First-principles data

* CdTe, H interstitial migration, zinc-blende, -1 charge state: HSE (remark: this method missed its lab check) migration energy for three-dimensional diffusion 0.78 eV
* LaMn10Si2 [No. 5]: r²SCAN compression modulus 66 GPa